Simulation summary

orthorhombic AgCl$_2$Cs was studied in GGA-PBEsol, where its magnetic moment equals 0.00 μB/formula unit.